MACE-MPA-0 (machine-learned potential) gives Mg2Cu3Bi (R-3m) a volume of the unit cell (hexagonal axes, 18 atoms) of 338.5 Å³.
r²SCAN+rVV10 gives Al(NO₃)₂F (Fdd2, No. 43) a volume of the unit cell (80 atoms) of 921.6 Å³ and a volume per atom of 11.52 Å³.
PBEsol gives A15 Mo₃Pt a volume of the unit cell of 121.8 Å³ and a number of atoms in the cell of 8.
MS0 gives PbZrPI (R3m, No. 160) a volume of the unit cell (hexagonal axes) of 364.1 Å³ and a number of formula units Z of 3.
rev-vdW-DF2 gives AlB₃N₂P₂ (P-6m2, No. 187) a volume of the unit cell of 108.3 Å³ and a number of atoms in the cell of 8.
rigid-ion Morse (force field) predicts that titanium orthosilicate (Cmmm, No. 65) has a volume of the unit cell (Z = 2) of 112.4 Å³.
MACE-MPA-0 (machine-learned potential) gives HfZrGe₂O₈ (I-4m2, No. 119) a volume of the unit cell (24 atoms) of 288.9 Å³.
MACE-MPA-0 (machine-learned potential) predicts that MnRh2Al4 (P4/mmm) has a volume of the unit cell (Z = 1) of 103.0 Å³.